Computed values

Crystal	Symmetry	Case	Functional	Result
hexagonal Ca3Al5	P63/mmc	-	DFT-r2SCAN	unscreened plasma energy of the conduction electrons 3.63 eV; minimum unscreened ħω_p over polarizations 3.52 eV; first (lowest) plasmon energy 12.51 eV; −Re(ε)/Im(ε) at a wavelength of 633 nm 0.01; solar absorptivity of the opaque material 40 %; fraction of daylight transmitted by a 10-nm-thick film 22 %
orthorhombic GeTaS3	Pnma	-	DFT-HSE06	calculated electronic band gap E_g with SOC included 0.00 eV
monoclinic MnGa4O8	C2/m	at 600 K	r2SCAN+U	phonon frequency below which 50% of the heat is carried for a grain size of 100 nm 111 1/cm; phonon frequency below which 90% of the heat is carried for a grain size of 100 nm 287 1/cm
monoclinic Na3Mg2SbSe6	C2/m	-	r2SCAN shifted to the HSE06 gap	calculated absorption onset relative to the band gap 0.22 eV; direct optical absorption onset E_onset at 10 μm⁻¹ 1.67 eV; absorption coefficient at 589 nm from direct transitions 8.7 per μm; η_max of an ideal 0.5 μm thick solar cell (direct transitions only) 26.3 %
tetragonal YFeC	P42/mmc	-	DFT-r2SCAN	normalized volume derivative of the magnetic moment, (V/M)(dM/dV) 0.95; K 116 GPa
monoclinic Rb2CeCu2Se4	C2/m	-	r2SCAN+rVV10	V/N 26.0 Å3/atom
orthorhombic Ca5Ag6In	Immm	-	DFT-r2SCAN	nearest-neighbour bond length d(Ag–In) 3.01 Å; nearest-neighbour bond length d(Ca–Ag) 3.08 Å
monoclinic LaBi3Mn4O12	Pm	-	DFT-HSE06	max. abs. magnetic moment per Mn atom (within atomic spheres) 3.36 μ_B
Mg4Co5Te3O18	C2/c	-	r2SCAN+U	nearest-neighbour bond length d(Te–O) 1.91 Å; nearest-neighbour bond length d(Mg–O) 1.93 Å; nearest-neighbour bond length d(Co–O) 1.96 Å
monoclinic MgSiAsP	Cc	conduction electrons	r2SCAN + spin-orbit coupling	900 K Seebeck coefficient when doped to 1e+18 carriers per cubic centimeter -528 μV K⁻¹; 900 K Seebeck coefficient when doped to 1e+19 carriers per cubic centimeter -334 μV K⁻¹; 900 K Seebeck coefficient when doped to 1e+20 carriers per cubic centimeter -173 μV K⁻¹
orthorhombic GdYRh2Ga	Imm2	-	DFT-r2SCAN	DOS at the Fermi level 0.48 per eV per atom
chalcopyrite AgGaS2(101)	I-42d	outermost layer S, subsurface Ga and, on the other side, outermost layer Ag, subsurface S	DFT-r2SCAN	surface energy γ̄ (mean of top and bottom surfaces) 0.47 J/m2; isotropic part of the mean tensile surface stress -0.1 N/m
tetragonal TaPd14Cu	P4/mmm	-	DFT-r2SCAN	volume-normalised absorption cross-section of a small spherical particle in water over 400–700 nm 14 μm²/μm³; volume-normalised absorption cross-section of a small spherical particle in water over 700–1350 nm 3.3 μm²/μm³
rutile NiO2	-	-	DFT-r2SCAN	calculated density 5.79 g/cm³; cohesive energy per atom 4.20 eV/atom; N(E_F) 0.75 per eV per atom
monoclinic Mg2HgSeTe2	Cm	on the lattice of Cd2HgSeTe2	DFT-r2SCAN	calculated band gap E_g 1.39 eV
CsCl-type SmCd	-	-	DFT-r2SCAN	average Sm Bader charge 1.22 e; average Cd Bader charge -1.22 e